Computed values

r²SCAN+rVV10 gives Cu2 Sc1 in I4/mmm, tetragonal a total magnetic moment per atom of 0.00 μB per atom. r2SCAN meta-GGA gives Ga3 Mn2 Th1 in P6/mmm, hexagonal a total magnetic moment per atom of 1.10 μB per atom. DFT (PBEsol) gives U2VO7(PO4) in I-4m2 a total magnetic moment per atom of 0.00 μB per atom. r²SCAN+U predicts that Co1 F4 Li2 in I4/mmm, tetragonal has a total magnetic moment per atom of 0.00 μB per atom. r²SCAN+rVV10 gives TaS2Cl2 in C2/m a total magnetic moment per atom of 0.00 μB per atom. r2SCAN meta-GGA predicts that SnSb3 in P-4m2 has a total magnetic moment per atom of 0.00 μB per atom. r²SCAN+U gives Rb2MnF4 in I-42m a total magnetic moment per atom of 0.71 μB per atom. r2SCAN meta-GGA predicts that O7 P2 V1 in Fdd2, orthorhombic has a total magnetic moment per atom of 0.00 μB per atom.